DFT results

## titanite-type AlCaSiO₄F, O-site N, crystallographic site 8f, atomic coordinates (0.1, 0.21, 0.61)
r2SCAN with HSE06 band edges results
number of unpaired electrons (q = +2): 1
number of unpaired electrons (q = +1): 0.00
number of unpaired electrons (q = 0): 1
number of unpaired electrons (q = -1): 0.00